Computed values

InGa₃Sb₄ in R3m; PET-OMat-S (machine-learned potential); lowest optical phonon frequency at Γ (imaginary shown as negative) 29.17 cm⁻¹
TiTaGe2 in P4/mmm; DFT-PBEsol (remark: without LO-TO splitting); top zone-centre optical mode 291 cm⁻¹
Al₂SeS in P-6m2; PBE+D4; E_form -0.78 eV atom⁻¹
HgHf₂ in I4/mmm; r2SCAN+rVV10; density ρ 14.53 g/cm³; E_coh 4.90 eV atom⁻¹; DOS(EF) 0.70 per eV per atom